| Compound | Space group | Method | Remark | Result |
|---|---|---|---|---|
| Ga$_{2}$In$_{2}$PSbAs$_{2}$ | Pm | PBEsol | - | unit cell volume 208.5 Å³; number of atoms in the cell 8 |
| Rb$_{4}$P$_{3}$ | Cmcm | r²SCAN+rVV10 | - | unit cell volume (Z = 4) 917.6 Å³ |
| ordered Hf$_{0.75}$Ti$_{0.25}$O$_{2}$ | C222 | PBEsol | - | unit cell volume 315.8 Å³; number of atoms in the cell 24 |
| TaCu | Pm$\bar{3}$m | PBEsol | - | unit cell volume 29.27 Å³; number of atoms in the cell 2 |
| Fe$_{3}$Cr$_{5}$Mn$_{3}$Si$_{5}$ | R3m | r2SCAN | doubtful | unit cell volume (hexagonal axes, 48 atoms) 580.2 Å³; volume per atom 12.09 Å³ |
| MoTaSb$_{2}$Cl$_{2}$ | P$\bar{6}$m2 | LDA | - | unit cell volume (Z = 1) 120.6 Å³ |
| Au3In2 | P-3m1 | r²SCAN-L | - | unit cell volume 109.7 Å³; number of formula units Z 1 |
| MgS | R3m | LDA | - | unit cell volume (hexagonal axes) 672.1 Å³; number of formula units Z 15 |
| BaCrS2 | P4/nmm | PBE | - | unit cell volume 195.2 Å³; number of formula units Z 2 |
| Pt$_{2}$NiLiO$_{6}$ | C2/m | r²SCAN+U | - | unit cell volume (Z = 2) 230.6 Å³ |
| Se | C2 | vdW-DF-cx | - | unit cell volume (6 atoms) 145.5 Å³ |
| TiCu2As2 | P-3m1 | r2SCAN | - | unit cell volume (5 atoms) 79.55 Å³ |
| CaSb$_{4}$Te$_{7}$ | P$\bar{3}$m1 | r²SCAN+rVV10 | - | unit cell volume (Z = 1) 394.3 Å³; volume per atom 32.86 Å³ |
| Nb$_{6}$PbS$_{8}$ | P$\bar{3}$ | r²SCAN+rVV10 | - | unit cell volume (15 atoms) 270.8 Å³; volume per atom 18.05 Å³ |
| AlMnHf | Imma | r2SCAN | - | unit cell volume (12 atoms) 199.8 Å³; volume per atom 16.65 Å³ |
| Ba2Lu2Se5 | Ima2 | PBEsol | - | unit cell volume (36 atoms) 1152 Å³ |
| ScAl(BO3)2 | R-3 | HSE06 | - | unit cell volume (hexagonal axes, Z = 3) 267.3 Å³; volume per atom 8.910 Å³ |
| tetragonal tungsten monoboride | - | r2SCAN | - | unit cell volume (Z = 8) 165.4 Å³; volume per atom 10.34 Å³ |
| rhombohedral arsenic | - | PET-OMAD-S+D3(BJ) (machine-learned potential) | doubtful: it relaxed to a cell whose proportions differ from the given one's by over 8% | unit cell volume (hexagonal axes, 6 atoms) 118.1 Å³; volume per atom 19.68 Å³ |
| NpCa$_{2}$N$_{2}$ | P6$_{3}$/mmc | r2SCAN | - | unit cell volume (Z = 2) 198.1 Å³; volume per atom 19.81 Å³ |
| SnHfS$_{4}$ | I$\bar{4}$ | PBEsol | doubtful | unit cell volume (12 atoms) 332.1 Å³; volume per atom 27.67 Å³ |
| Nb$_{2}$Y$_{2}$O$_{7}$ | I4$_{1}$md | r2SCAN | - | unit cell volume (44 atoms) 540.3 Å³ |
| Ca3Al2O6 | R-3c | r²SCANh | - | unit cell volume (hexagonal axes) 724.0 Å³; number of formula units Z 6 |
| NbNiPt | C2/c | HSE06 | - | unit cell volume 171.3 Å³; number of formula units Z 4 |
| dimolybdenum nitride | P$\bar{3}$1m | r2SCAN | - | unit cell volume 109.7 Å³; number of formula units Z 3 |
| TiFeNi2 | I4/mmm | WC | - | unit cell volume (8 atoms) 91.89 Å³ |
| In$_{2}$Mg$_{3}$Cl$_{8}$ | R$\bar{3}$m | r²SCAN+rVV10 | - | unit cell volume (hexagonal axes) 1056 Å³; number of formula units Z 3 |
| YCoO3 | P21/m | r²SCAN+U | - | unit cell volume 227.2 Å³; number of formula units Z 4 |
| CuCo2BiO4 | C2/m | PBEsol | - | unit cell volume 179.4 Å³; number of formula units Z 2; volume per atom 11.21 Å³ |
| MnBa$_{2}$Te$_{3}$ | Pnma | r2SCAN | - | unit cell volume 892.1 Å³; number of atoms in the cell 24 |
| eta-uranyl oxide | - | PBEsol | - | unit cell volume 211.0 Å³; number of atoms in the cell 16 |
| Al$_{4}$In$_{2}$La$_{3}$ | C2/m | r2SCAN | - | unit cell volume 485.3 Å³; number of atoms in the cell 18 |